{"formula": "Sc3AsP2", "sg": "P-3m1", "xc": "r2SCAN", "cell volume [Å³]": 116.2, "number of formula units Z": 1, "volume per atom [Å³]": 19.36}
{"formula": "Al₇As₅InP₃", "sg": "R3m", "xc": "PBEsol", "cell volume (hexagonal axes, 48 atoms) [Å³]": 1081}
{"formula": "La₆PtRh₃", "sg": "P2₁/m", "xc": "r2SCAN", "cell volume (Z = 2) [Å³]": 579.0}
{"formula": "AgPdY₂", "sg": "Fm3̄m", "xc": "r2SCAN+rVV10", "cell volume (16 atoms) [Å³]": 355.9}
{"formula": "CrV₃", "sg": "P4/mmm", "xc": "PET-OMat-S (machine-learned potential)", "cell volume (Z = 1) [Å³]": 51.64}
{"formula": "MnPt₆Rh", "sg": "P4/mmm", "xc": "r2SCAN", "cell volume (8 atoms) [Å³]": 119.9}
{"formula": "CsScTe₂", "sg": "R3̄m", "xc": "LDA", "cell volume (hexagonal axes, Z = 3) [Å³]": 396.7}
{"formula": "CePt", "sg": "Cmcm", "xc": "HSE06+D3", "cell volume (Z = 4) [Å³]": 185.0}
{"formula": "GaSb", "xc": "LDA", "cell volume (Z = 4) [Å³]": 222.5}
{"formula": "Al₂As₃In₄P₃", "sg": "R3", "xc": "PET-OMAD-S (machine-learned potential)", "cell volume (hexagonal axes) [Å³]": 896.7, "number of formula units Z": 3}
{"formula": "B20 CoGe", "xc": "MACE-MPA-0 (machine-learned potential)", "cell volume (Z = 4) [Å³]": 99.14, "volume per atom [Å³]": 12.39}
{"formula": "Sb2SeTe2", "sg": "R3m", "xc": "PBE+D3(BJ)", "cell volume (hexagonal axes) [Å³]": 889.7, "number of atoms in the cell": 30}